CuCd2InS4 (space group I-42m), (110) surface, ending in S over 2 Cd, from the bulk band edges by r2SCAN → E_vac − E_VBM 5.37 eV
Cu2InBSe4 (space group I-4), (102) surface, ending in Se over Cu2InBSe2, from the bulk band edges by r2SCAN → E_vac − E_VBM 5.19 eV